{"formula": "YAu3", "sg": "Pmmn", "xc": "r2SCAN", "NN Au–Au separation [angstrom]": 2.93, "minimum Y–Au interatomic distance [angstrom]": 2.99}
{"formula": "InCuNiNb", "sg": "F-43m, no. 216", "xc": "HSEsol", "mean atomic volume [A^3/atom]": 14.4}
{"formula": "SnLiAs", "sg": "R-3m, no. 166", "xc": "SevenNet-0 (machine-learned potential)", "second-order elastic constant C44 [GPa]": 15.92, "Poisson's ratio (Hill)": 0.311, "longitudinal sound velocity vl (polycrystalline) [km/s]": 3.291, "transverse wave speed cT in a polycrystalline solid [km/s]": 1.725, "Debye temperature from elastic constants [K]": 201.2}
{"formula": "Al2CoNi", "sg": "P4/mmm, no. 123", "xc": "WC", "magnetization M [μB/atom]": 0.06}
{"formula": "HfIn3Y3Se8", "sg": "R-3m, no. 166", "xc": "r2SCAN+rVV10 and r2SCAN", "wavenumber of the most intense infrared band [cm^-1]": 159, "maximum IR mode intensity [km/mol]": 1522, "ΣI_IR [km/mol]": 4974, "highest longitudinal-optic (LO) polar mode frequency [cm^-1]": 230}
{"formula": "Co4CuS8", "sg": "F-43m, no. 216", "xc": "r2SCAN", "bare Drude plasma energy [eV]": 2.30, "lowest plasmon energy ħω_pl [eV]": 21.83, "fraction of incident sunlight absorbed by an opaque specimen [%]": 56, "VLT (10 nm film) [%]": 33, "mean imaginary dielectric constant ε₂ due to interband transitions at wavelengths of 800 to 2500 nm": 18}
{"formula": "Cu2UO10P2", "sg": "C2/m, no. 12", "xc": "r2SCAN", "magnetization M [μB/atom]": 0.00}
{"formula": "Au2PdSb6", "sg": "P-31m, no. 162", "xc": "r2SCAN+rVV10", "elastic stiffness C11 [GPa]": 130, "elastic stiffness C12 [GPa]": 64.0, "elastic stiffness C13 [GPa]": 65.0, "elastic stiffness C33 [GPa]": 103, "elastic stiffness C44 [GPa]": 41.0, "elastic stiffness C15 [GPa]": -8.6}
{"formula": "VSr3O4", "sg": "P2/c, no. 13", "xc": "HSE06", "theoretical energy gap [eV]": 3.00}
{"formula": "Ca2SrN2", "sg": "P-3m1, no. 164", "case": "electrons as charge carriers", "xc": "r2SCAN + spin-orbit coupling", "Seebeck coefficient α for a doping density of 1e+18/cm³ at 600 K [μV/K]": -655, "Seebeck coefficient α for a doping density of 1e+19/cm³ at 600 K [μV/K]": -461, "Seebeck coefficient α for a doping density of 1e+20/cm³ at 600 K [μV/K]": -288, "Seebeck coefficient α for a doping density of 1e+21/cm³ at 600 K [μV/K]": -144}
{"formula": "a-Ge48Sb7Se30Te15", "xc": "r2SCAN", "remark": "a learned potential made the glass", "total dielectric constant (electronic + ionic)": 25.350}
{"formula": "(0 0 1)-oriented Al2MnGe surface", "sg": "Cmcm, no. 63", "case": "11.8 Å film", "xc": "HSE12", "remark": "doubtful: it includes the strain energy of another functional's geometry", "surface energy γ [J m-2]": 1.25}
{"formula": "SrMgF4", "sg": "C2/c", "xc": "HSE06", "theoretical smallest direct band-gap energy Eg,dir [eV]": 8.88}
{"formula": "Mo10Ag6O33", "sg": "P-1, no. 2", "case": "Cl atom occupying an O lattice site, site 2i at 0.04 0.62 0.63, in equilibrium with the phases into which the crystal would decompose", "xc": "r2SCAN with HSE06 band edges", "formation energy (EF = Eg/2) [eV]": 1.35}
{"formula": "boron nitride", "sg": "Fmm2, no. 42", "experimental value": "BN (cubic): static permittivity = 7.1 (polycrystal, 298 K, hot-pressed compact of crystallites, infrared reflectivity oscillator analysis)", "xc": "r2SCAN and r2SCAN+rVV10", "static dielectric constant": 5.2}
{"formula": "AlAu6Ge2", "sg": "C2/m, no. 12", "xc": "r2SCAN", "width of the energy range where the principal components of Re ε differ in sign [eV]": 0.00, "mean imaginary dielectric constant ε₂ due to interband transitions at wavelengths of 800 to 2500 nm": 55}
{"formula": "a-Ge9Sb53Te38", "xc": "r2SCAN with HSE06's shift", "remark": "a learned potential made the glass; this method failed a lab check: Tauc gap, between like materials", "theoretical optical band gap (Tauc) [eV]": 0.399}
{"formula": "BiCaSr2P", "sg": "P4/mmm, no. 123", "xc": "r2SCAN+rVV10", "ΔE_hull [meV/atom]": 119, "cohesive energy per atom [eV per atom]": 3.55, "calculated density [g/cm³]": 4.26, "formation enthalpy with spin-orbit coupling [eV per atom]": -1.101}
{"formula": "(0 1 1)-oriented GeSe2O6 surface", "sg": "P21/c, no. 14", "case": "terminated by O over Se and O, from the bulk band edges", "xc": "HSE06", "surface electron affinity (EA) [eV]": 2.83}
{"formula": "A15 PtMo3", "xc": "r2SCAN", "calculated density [g/cm³]": 12.95, "energy above the convex hull of competing phases [meV/atom]": 70, "cohesive energy per atom [eV per atom]": 5.75, "N(EF) [per eV per atom]": 0.94}
{"formula": "PaFeRbO4", "sg": "Imma, no. 74", "xc": "r2SCAN+U", "valence-band separation Ev1 − Ev2 within the VBM spin channel [eV]": 0.00}
{"formula": "OsZn15Sn16As24N8", "sg": "P1", "case": "(121) surface", "xc": "r2SCAN", "surface energy γ [J m-2]": 0.68}
{"formula": "FeHfAs", "sg": "P4/nmm, no. 129", "xc": "r2SCAN + spin-orbit coupling", "orbital contribution to the Fe magnetic moment with spins oriented along the c axis [μB]": 0.064, "orbital contribution to the As magnetic moment with spins oriented along the c axis [μB]": -0.004, "m_orb(Fe) for M ∥ a [μB]": 0.092}
{"formula": "CrSb2F12", "sg": "P-1, no. 2", "xc": "r2SCAN+U+rVV10", "saturation magnetic polarisation Js [T]": 0.24}
{"formula": "BaSr2F7", "sg": "C2/m", "xc": "r2SCAN", "Ba 5p orbital occupancy per atom": 5.9, "band center ε_5p − E_VBM of occupied Ba states [eV]": -8.36, "F 2p orbital occupancy per atom": 5.7, "band center ε_2p − E_VBM of occupied F states [eV]": -1.13}
{"formula": "ordered MgSe0.8S0.2", "sg": "Immm, no. 71", "case": "at 300 K", "xc": "r2SCAN", "cubic anharmonicity of the forces at classical thermal amplitudes as a percentage of the harmonic term": 21, "four-phonon share of heat-carrying phonon scattering in per cent": 11, "coherence contribution to lattice thermal conductivity in percent": 6}
{"formula": "fluorite calcium difluoride", "case": "on the r2SCAN structure", "experimental value": "refractive index = 1.434 (fluorspar, at 589 nm); CaF2 (Fm-3m): size of the birefringence = 0.0025 (evaporated film, from columnar microstructure, optic axis normal to film)", "xc": "r2SCAN with independent particles and HSE06's gap, at 589 nm", "refractive index": 1.47, "birefringence": 0.000}
{"formula": "SnCoCaO4", "sg": "Imma, no. 74", "xc": "r2SCAN+U and HSE06", "highest longitudinal-optic (LO) polar mode frequency [cm^-1]": 673}
{"formula": "Ag3EuP2S8", "sg": "C2/c, no. 15", "xc": "r2SCAN", "average partial charge on silver by Bader partitioning [e]": 0.49, "average partial charge on europium by Bader partitioning [e]": 1.74, "average partial charge on phosphorus by Bader partitioning [e]": 1.56, "average partial charge on sulfur by Bader partitioning [e]": -0.79}
{"formula": "1L-CH/1L-WSe2", "xc": "r2SCAN+rVV10 with HSE06 band edges", "remark": "this method failed a lab check: barrier for holes", "valence band offset Ev(WSe2) − Ev(CH) [eV]": 0.163}
{"formula": "Sc2Pd6B", "sg": "Fm-3m", "xc": "r2SCAN", "heat of formation [eV per atom]": -0.82}
{"formula": "PtP2 (100) [Pa-3] on a SrTiO3 (100) [Pm-3m] substrate", "xc": "r2SCAN+rVV10 with HSE06 band edges", "valence band offset Ev(PtP2) − Ev(SrTiO3) [eV]": 2.47, "conduction band offset Ec(PtP2) − Ec(SrTiO3) [eV]": 0.888}